Simulation summary

GdNpO4 in P4/mmm, #123 / r2SCAN / total spin moment per formula unit 9.0 μB
EuMg2Au in Cmcm, #63 / HSEsol (remark: another spin order may be lower) / total spin moment per formula unit 7.17 μB
TaFeAs4 in Cm, #8 / PBE / total spin moment per formula unit 0.00 μB
MnB2VO6 in R-3, #148 / LDA+U (remark: other calculations of this phase find no net moment) / total spin moment per formula unit 6.0 μB
MoFe2B4 in Immm, #71 / r2SCAN (remark: other calculations of this phase find no net moment) / total spin moment per formula unit 2.01 μB
EuTlSSe in R3m / revPBE (remark: another spin order may be lower) / total spin moment per formula unit 6.11 μB
ZrNb2Mn3 in I4/mmm / r2SCAN / total spin moment per formula unit 0.30 μB
Ba2La2As3 in I213 / r2SCAN / total spin moment per formula unit 0.83 μB
CuZn32Te32 in R3m / r2SCAN (remark: the magnetic order is undecided) / total spin moment per formula unit 0.93 μB
alpha-PbSnF4 in P4/nmm / rev-vdW-DF2 / total spin moment per formula unit 0.00 μB
Er4Sb3Se in I4/mmm / r2SCAN+rVV10 (remark: 4f moments left out) / total spin moment per formula unit 0.00 μB
AcVO4 in P21/c, #14 / r2SCAN / total spin moment per formula unit 0.00 μB
LuOI in Pmmn, #59 / r2SCAN+D4 / total spin moment per formula unit 0.00 μB
CoPt14Cu in Amm2, #38 / r2SCAN / total spin moment per formula unit 0.00 μB
ZrCoNiIn in F-43m, #216 / BEEF-vdW / total spin moment per formula unit 1.21 μB
Cs2CuPdF6 in I4/mmm, #139 / r2SCAN+rVV10 / total spin moment per formula unit 0.00 μB
CaAg16Cd7Si8S32 in Cm, #8 / r2SCANh / total spin moment per formula unit 0.00 μB
MoCo in P4/mmm, #123 / r2SCAN / total spin moment per formula unit 0.00 μB
thiospinel CuV2S4 / HSE06 / total spin moment per formula unit 3.05 μB
PtOF2 in P21212, #18 / r2SCAN+rVV10 / total spin moment per formula unit 0.00 μB
MnGaAl3 in Imma, #74 / r2SCAN / total spin moment per formula unit 0.00 μB
PdUO4 in I4/mmm, #139 / r2SCAN+rVV10 / total spin moment per formula unit 0.00 μB
TiNbMn2 in P4/mmm / r2SCAN+rVV10 / total spin moment per formula unit 0.59 μB
Cs2NaCuF6 in Fm-3m, #225 / r2SCAN / total spin moment per formula unit 0.00 μB